DFT results

| Crystal | Symmetry | System | Method | Frequency at which the normalised accumulated lattice thermal conductivity for 100 nm crystallites reaches 50% [cm⁻¹] | Frequency at which the normalised accumulated lattice thermal conductivity for 100 nm crystallites reaches 90% [cm⁻¹] |
|---|---|---|---|---|---|
| CuInCr4S8 | F-43m | at 300 K | r2SCAN meta-GGA | 73 | 178 |
| Co5FeS8 | F-43m | at 600 K | r2SCAN meta-GGA | 91 | 226 |
| GaSbO4 | P21/c | evaluated at temperature T = 600 K | r2SCAN meta-GGA | 120 | 310 |
| Zn2LaPN4 | I-42m | evaluated at temperature T = 300 K | r2SCAN meta-GGA | 86 | 264 |
| V2TiO6 | Cm | evaluated at temperature T = 600 K | r2SCAN+U | 94 | 329 |
| Ta2Ga2Cu3CaO12 | Pn-3 | evaluated at temperature T = 600 K | r2SCAN meta-GGA | 73 | 241 |
| NiGaB2O6 | P-1 | evaluated at temperature T = 300 K | r2SCAN+U | 137 | 316 |
| MgSiF6 | R-3 | evaluated at temperature T = 600 K | r2SCAN meta-GGA | 89 | 482 |